r²SCAN shifted to the HSE06 gap gives CuSn(SO4)2 (P-1) a direct optical absorption onset E_onset at 1 μm⁻¹ of 3.98 eV, a theoretical blueshift of the absorption onset from the bandgap of 0.09 eV, a direct optical absorption onset E_onset at 10 μm⁻¹ of 4.82 eV, an absorption coefficient at 589 nm from direct transitions of 0.00 per μm and a maximum theoretical PV efficiency for a 0.5-micrometer-thick absorber (direct absorption only) of 0.0 %. MACE-MPA-0 (machine-learned potential) gives intermetallic VAu6Zn (P4/mmm) a volume of 17.3 Å³ per atom. r²SCAN+rVV10 gives La6Ir2AsSe3 (C2/m) an absorption cross section per unit volume of a small sphere in water from 400 to 700 nm of 7.6 μm²/μm³ and an absorption cross section per unit volume of a small sphere in water from 700 to 1350 nm of 9.5 μm²/μm³. r²SCAN+rVV10 predicts that non-crystalline Si3C7 (density 2.770 g/cm³) (remark: a learned potential made the glass) has a cv (harmonic, 100 K) of 0.160 J/g·K, a cv (harmonic, 150 K) of 0.326 J/g·K, a cv (harmonic, 200 K) of 0.488 J/g·K, a cv (harmonic, 250 K) of 0.634 J/g·K, a cv (harmonic, 300 K) of 0.759 J/g·K and a cv (harmonic, 400 K) of 0.953 J/g·K. r2SCAN meta-GGA gives IrPdAl2 (P4/mmm) a resistivity–mean free path product along the worst axis of 15.8 ×10⁻¹⁶ Ω m². r²SCAN+rVV10 predicts that tetragonal YSi2(001) deposited on Mo2B(001) has a work of separation per unit area of 5.21 J/m2, a smallest cross-interface atomic separation of 2.53 Å and a contact potential difference V_CPD of -0.44 eV. r2SCAN meta-GGA predicts that calcium iridium platinum germanide (Ca2IrPtGe4) (Amm2) has a bulk modulus K of 77 GPa. r²SCAN+U predicts that CaAc3Mn4O12 (Amm2) has a magnetic moment of 0.75 μB/atom. r²SCAN+rVV10 gives intermetallic BaCa3Ni2 (C2/m) (remark: metallic, and in good metals electrons carry most of the heat) a ratio of bulk modulus to shear modulus of 1.63, a P-wave velocity VP of 3.23 km/s, a S-wave velocity VS of 1.88 km/s, a mean acoustic wave velocity of 2.08 km/s, a Debye temperature θD of 196 K and a minimum lattice thermal conductivity of 0.39 W/m·K. DFT (PBEsol) predicts that BaCaAl4Se4Te4 (C222) (+1.5% [010] uniaxial strain) has a harmonic average of the effective mass of holes over crystal directions of 0.597 m_0, an E_strain of 0.733 meV/atom and a stress along the uniaxial loading direction (positive for tension) of 0.532 GPa. r2SCAN meta-GGA gives intermetallic MgCr2Al10 (Cmcm) a Js of 0.28 T and a DOS spin polarization at EF of -34 %. r2SCAN meta-GGA gives intermetallic Mg2Pd5 (C2/c) a C44 of 40.4 GPa, a C55 of 61.1 GPa, a C66 of 37.8 GPa, a C15 of 7.9 GPa, a C25 of -20.1 GPa and a C35 of 3.9 GPa.